With DFT-r2SCAN, we obtain for CaLaNiSi2 in C2/m a net moment of 0.00 μB per formula unit. With r2SCAN+U, we obtain for Cs4FeMo3O12 in Cc a total magnetic moment per formula unit of 0.00 μB. Calculations on Ta2CrTiMn2 in C2/m with BLYP (remark: another spin order may be lower) yield a total spin moment of 1.40 μB per formula unit. With DFT-r2SCAN, we obtain for Mn3RuH in P4/mmm a net magnetic moment of 4.46 μB per formula unit. Calculations on LiNb2OTe4Cl10 in P1 with r2SCAN+rVV10 yield a magnetic moment per formula unit of 0.00 μB. Calculations on NaLiZnSe2 in Amm2 with DFT-r2SCAN yield a net moment of 0.00 μB per formula unit. Calculations on Cu2Cr2O7Cl2 in C2 with DFT-r2SCAN yield a magnetic moment of 0.00 μB/formula unit. Calculations on InZr3N5 in P-1 with r2SCAN+rVV10 yield a net moment of 0.00 μB/formula unit. Calculations on elpasolite Cs2NaUCl6 with DFT-HSE06 yield a magnetic moment per formula unit of 3.0 μB. With DFT-PBE, we obtain for cesium copper tribromide in P6_3/mmc (remark: another spin order may be lower) a net moment of 0.99 μB per formula unit. Calculations on LiAg2F6 in C2/c with HSEsol yield a total spin moment of 0.00 μB/formula unit. Calculations on CeTiSi in P4/nmm with DFT-PBE yield a total spin moment per formula unit of 0.00 μB. Calculations on Hf2Nb3C3Te4 in P3m1 with DFT-PBE yield a total magnetic moment of 0.00 μB/formula unit. Calculations on LiMn3O6 in Cm with DFT-r2SCAN yield a net magnetic moment of 0.00 μB per formula unit. Calculations on lithium hexafluoroarsenate in R-3 with DFT-r2SCAN yield a magnetic moment per formula unit of 0.00 μB. With DFT-r2SCAN, we obtain for Cs2LiGaF6 in P-3m1 a magnetic moment per formula unit of 0.00 μB. With DFT-r2SCAN, we obtain for K4LiCuAs2 in C2/m a net magnetic moment of 0.00 μB/formula unit. Calculations on Lu8Al4C9 in P2/m with DFT-r2SCAN (remark: the magnetic order is undecided) yield a net moment of 0.70 μB/formula unit. Calculations on HgCd2I6 in I-42m with DFT-PBE yield a total magnetic moment of 0.00 μB/formula unit. Calculations on CsLiF2 in Cmcm with DFT-r2SCAN yield a net magnetic moment per formula unit of 0.00 μB. With r2SCAN+rVV10, we obtain for Ti5Te2S2 in C2/m a magnetic moment per formula unit of 0.00 μB. Calculations on Cs2AgAsBr6 in P4mm with r2SCAN+rVV10 yield a total magnetic moment per formula unit of 0.00 μB. Calculations on TiCo2Pt in P4/mmm with WC yield a total spin moment per formula unit of 0.00 μB. With r2SCANh, we obtain for PrRhTe in F-43m (remark: 4f moments left out) a magnetic moment per formula unit of 0.00 μB. Calculations on CaPd2Au3 in P6/mmm with DFT-r2SCAN yield a total magnetic moment per formula unit of 0.00 μB. With DFT-HSE06, we obtain for HgZnGeS4 in I-4 a total spin moment per formula unit of 0.00 μB. With HSE06+D3, we obtain for lacunar spinel AlV4S8 in F-43m a net magnetic moment of 7.00 μB per formula unit. Calculations on Ba9Ca17CrO27 in Cm with r2SCAN0 (remark: the magnetic order is undecided) yield a net magnetic moment of 4.00 μB per formula unit. With DFT-r2SCAN, we obtain for HfNbSi4 in Amm2 a magnetic moment of 0.00 μB/formula unit. Calculations on Na3InV2O8 in C2/m with DFT-r2SCAN yield a net magnetic moment of 0.00 μB/formula unit. Calculations on Rb2SrBr4 in I4/mmm with r2SCAN+rVV10 yield a net magnetic moment of 0.00 μB/formula unit. Calculations on Y2Fe4SiGe3 in Amm2 with GAM (remark: doubtful: it relaxed to a cell whose proportions differ from the given one's by over 8%; another spin order may be lower) yield a magnetic moment of 10.36 μB per formula unit.